First-principles data

[DFT-r2SCAN] cubic GaAgLi₂ (space group F4̄3m, No. 216): shear modulus = 28 GPa, Young's modulus = 72 GPa
[r2SCAN+rVV10] monoclinic Bi₂MoO₁₀Te₂ (space group C2/c, No. 15): layer thickness between outermost nuclei = 5.35 Å, layer spacing in the crystal = 6.26 Å, shortest contact between layers = 2.78 Å
[DFT-r2SCAN] triclinic HfNiCsS₃ (space group P1̄, No. 2): electron mass (at 31° from [11−1]) = 2.1 m_e, electron mass (at 24° from [1−11]) = 3.8 m_e, electron mass (at 18° from b) = 18 m_e
[DFT-r2SCAN] ScHfCu10 (space group Pmmm): plasma frequency = 4.89 eV, rms Fermi velocity = 4.27 ×10⁵ m/s, resistivity times mean free path = 9.67 ×10⁻¹⁶ Ω m², lowest plasma frequency = 4.07 eV, highest plasma frequency = 6.07 eV, resistivity times mean free path along best axis = 6.70 ×10⁻¹⁶ Ω m²
[DFT-r2SCAN] Ho3Au3Sb4 (space group I-43d): bulk modulus = 89 GPa
[r2SCAN+rVV10] Al2GeTe (space group I-42d), (001) surface, ending in half a plane of Al over GeTe, from the bulk band edges: surface ionization energy = 5.09 eV
[DFT-HSE06] hexagonal La2O3 (space group P-3m1): electronic permittivity = 4.16, refractive index = 2.04, birefringence = 0.027, reflectance below the gap = 0.117, electronic polarisability = 10.1 Å³ per formula unit; vs observed: electronic permittivity 4 (from refractive index squared), refractive index 1.89 (at 2000 nm)
[r2SCAN+U] monoclinic ScMnO₃ (space group P2₁/c, No. 14), at 300 kelvin: median free path (heat carriers) = 2.3 nm, median speed (heat carriers) = 2.8 km/s, median lifetime (heat carriers) = 0.91 ps
[r2SCAN+rVV10] Fr2SnCl4 (space group I4/mmm): volume = 37.9 Å³/atom
[r2SCAN+rVV10] P63/mmc AuSn(0001) on Pnma TiSi(001): shortest distance across = 2.42 Å, contact potential = 0.788 eV
[DFT-r2SCAN] La2NiCu3Sb4 (space group P-4m2): mean Bader basin volume (La) = 23.2 Å³, mean Bader basin volume (Ni) = 15.9 Å³, mean Bader basin volume (Cu) = 15.4 Å³, mean Bader basin volume (Sb) = 26.6 Å³
[r2SCAN+rVV10] hexagonal Zn₂S₃ (space group P6̄m2, No. 187): calculated least direct gap = 0.91 eV
[PET-MAD-S 1.6 (machine-learned potential)] SnCu2SbBi2 (space group Cm): lowest optical phonon at the zone centre (negative if imaginary) = 38.02 cm⁻¹
[DFT-r2SCAN] orthorhombic SnCuZr (space group Pnma, No. 62): nearest neighbours (Cu–Sn) = 2.55 Å, nearest neighbours (Zr–Cu) = 2.96 Å
[DFT-r2SCAN] tetragonal NiCrHf₂ (space group P4/mmm, No. 123): quadrupole coupling size (Cr) = 10.6 MHz, highest NQR line (Cr) = 5.29 MHz, field gradient Vzz (Ni) = -2.45 ×10²¹ V/m², field gradient's asymmetry (Ni) = 0.00, quadrupole coupling size (Ni) = 9.60 MHz, highest NQR line (Ni) = 4.80 MHz
[r2SCAN with the gap of HSE06, with independent particles] PbBi2Nb2O9 (space group I4/mmm): film's extinction coefficient k at 532 nm = 0.00, film's refractive index n at 532 nm = 2.55
[DFT-r2SCAN] zinc blende ZnS (space group F4̄3m, No. 216): energy of formation = -0.98 eV/atom; vs observed: formation enthalpy -205 kJ/mol (zincblende, 298 K)
[HSE06 + spin-orbit coupling] ScInO3 (space group P63/mmc), electrons: Seebeck coefficient at 300 K (doping 1e+18 per cm³) = -347 μV/K, Seebeck coefficient at 300 K (doping 1e+19 per cm³) = -163 μV/K, Seebeck coefficient at 300 K (doping 1e+20 per cm³) = -48 μV/K
[a hydrogen-like model (on r2SCAN's band mass)] ZnIn2SnSb4 (space group I-42m), interstitial F (remark: a hydrogen-like estimate): defect's acceptor level, above the valence-band top = 0.01 eV, defect's deepest level, from the nearer band edge = 0.01 eV
[DFT-HSE06] monoclinic ScPaBa₂As₄ (space group P2/m, No. 10): calculated least direct gap = 0.53 eV, calculated band gap with spin-orbit coupling = 0.39 eV, calculated least direct gap with spin-orbit coupling = 0.45 eV
[DFT-r2SCAN] rhombohedral SrZnC₂O₆ (space group R3̄, No. 148): hydrostatic bulk modulus = 90.0 GPa
[DFT-HSE06] trigonal ordered Ge₀.₂Sn₀.₈S₁.₄Se₀.₆ (space group P3m1, No. 156): calculated smallest direct gap = 1.312 eV
[PBEsol+DMFT] Nb2Co (space group P-3m1): largest lasting moment of a d shell in the paramagnet = 0.676 μB, largest instantaneous moment of a d shell = 1.749 μB, mass enhancement of the quasiparticles = 1.829
[r2SCAN + spin-orbit coupling] orthorhombic SnHgCu₂Se₄ (space group Pmn2₁, No. 31), positive charge carriers (holes) (remark: The undoped crystal's own electrons and holes change the coefficient by 10 μV/K or more up to 10¹⁹ per cm³ at 300 K, up to 10²⁰ at 600 K and up to 10²⁰ at 900 K, and the second set's often at heavier doping and lower temperature too. Those values, of which some even have their sign reversed, hang on the gap, and on giving electrons and holes the same relaxation time. r2SCAN can close a real gap): Seebeck coefficient at 600 K (doping 1e+18 per cm³) = -63 μV/K, Seebeck coefficient at 600 K (doping 1e+19 per cm³) = -31 μV/K, Seebeck coefficient at 600 K (doping 1e+20 per cm³) = 181 μV/K, Seebeck coefficient at 600 K (doping 1e+21 per cm³) = 106 μV/K